1. YAuS2 [R-3m, #166], antisite yttrium on the gold sublattice (YAu): r2SCAN+rVV10 with HSE06 band edges (remark: further charges may be stable) PL band width W(300 K) for electron capture by the +2 state 0.44 eV
2. Pd(NO3)2 (palladous nitrate) [P21/c, #14], missing oxygen atom (VO), 4e site (0.33, 0.19, 0.96): r2SCAN+rVV10 with HSE06 band edges luminescence band width at 300 K for capture of a hole by the defect with charge -1 0.36 eV
3. layered monoclinic germanium disulphide, cobalt substituting for germanium (CoGe), 4e site (0.33, 0.15, 0.72): r2SCAN+rVV10 with HSE06 band edges PL band width W(300 K) for electron capture by the 0 state 0.42 eV
4. AgGaTeSe [Cc, #9], nickel substituting for gallium (NiGa): r2SCAN+rVV10 with HSE06 band edges PL band width W(300 K) for electron capture by the 0 state 0.20 eV
5. BaSm2PtO5 [P4/mbm, #127], nitrogen substituting for oxygen (NO), Wyckoff site 8k, x = 0.36, y = 0.86, z = 0.26: r2SCAN with HSE06 band edges PL band width W(300 K) for electron capture by the 0 state 0.53 eV
6. Hf2N2S [Immm], F on S's site: r2SCAN with HSE06 band edges luminescence band width at 300 K for capture of a hole by the defect with charge 0 0.51 eV
7. YCuSe2 [C2/m, #12], native selenium interstitial (Se_i): r2SCAN with HSE06 band edges (remark: further charges may be stable) luminescence band width at 300 K for capture of a hole by the defect with charge -1 0.48 eV
8. BiBO3 (bismuth orthoborate) [P21/c, #14], nitrogen substituting for oxygen (NO), 4e site (0.26, 0.02, 0.36): r2SCAN with HSE06 band edges PL band width W(300 K) for electron capture by the 0 state 0.69 eV